DFT results

lithium silver indium selenide (LiAgIn2Se4) (Ama2, #40) was studied in r²SCAN, where its cell volume V equals 875.6 Å³ and its number of atoms in the cell equals 32.

rubidium lithium iridium chloride (RbLiIrCl6) (P312, #149) was studied in PET-OMat-S (machine-learned potential), where its conventional cell volume (9 atoms) equals 265.0 Å³ and its volume per atom equals 29.44 Å³.

scandium carbide (Sc4C3) (I-43d, #220) was studied in r2SCAN+rVV10, where its conventional cell volume equals 370.4 Å³ and its number of formula units Z equals 4.

Within SevenNet-0 (machine-learned potential), calcium copper fluoride (CaCuF6) (R-3, #148) is found to have a unit cell volume (hexagonal axes) of 331.4 Å³, a number of formula units Z of 3 and a volume per atom of 13.81 Å³.

Within r²SCAN, the Sr-Sn compound Sr2Sn (Pnma, #62) is found to have a unit cell volume (Z = 4) of 460.0 Å³.

NiTiTeO6 (P312, #149) was studied in HSE06, where its volume of the conventional unit cell equals 98.28 Å³ and its number of formula units Z equals 1.

barium tungsten oxide (BaW2O6) (C2/m, #12) was studied in r2SCAN+U, where its conventional cell volume equals 281.9 Å³, its number of atoms in the cell equals 18 and its volume per atom equals 15.66 Å³.

K3Tl2AuO2Te (P-4m2, #115) was studied in HSE06, where its cell volume V equals 267.5 Å³, its number of atoms in the cell equals 9 and its volume per atom equals 29.72 Å³.